DFT results

CsCl-type YCd; DFT-r2SCAN; energy above hull: 0.0 meV/atom; cohesive energy: 2.99 eV/atom; states at Fermi level: 0.82 per eV per atom; unenhanced Sommerfeld coefficient: 3.88 mJ/(mol K²); density: 6.40 g/cm³
ScMg2Ag3 (P4/mmm, no. 123); DFT-r2SCAN; energy above hull: 19 meV/atom; cohesive energy: 2.90 eV/atom; states at Fermi level: 0.47 per eV per atom; unenhanced Sommerfeld coefficient: 6.66 mJ/(mol K²); density: 6.17 g/cm³
In2Ga (I4/mcm, no. 140); DFT-r2SCAN; cohesive energy: 2.50 eV/atom; states at Fermi level: 0.39 per eV per atom; unenhanced Sommerfeld coefficient: 2.76 mJ/(mol K²); density: 6.96 g/cm³
ScRhPtSn (F-43m, no. 216); DFT-r2SCAN; energy above hull: 83 meV/atom; cohesive energy: 5.50 eV/atom; states at Fermi level: 0.56 per eV per atom; unenhanced Sommerfeld coefficient: 5.28 mJ/(mol K²); density: 11.24 g/cm³; formation energy with spin-orbit coupling: -0.882 eV/atom